Calculated properties

Pb8Zn(BO3)6 [R-3], at 300 K / r2SCAN / lattice thermal conductivity: 0.71 W/(m K) / isotopically pure lattice thermal conductivity: 0.72 W/(m K) / lattice thermal conductivity in 100 nm grains: 0.68 W/(m K) / lattice thermal diffusivity: 0.36 mm²/s / isochoric heat capacity: 2.01 MJ/(m³ K)